Task: estimate the r2SCAN meta-GGA result for CaRhNiSi₂ (space group I4̄m2) (uniaxial strain ∥ [110]: +2.4%, transverse dimensions constant) (remark: without LO-TO splitting).
Answer: highest zone-center phonon frequency 369 cm⁻¹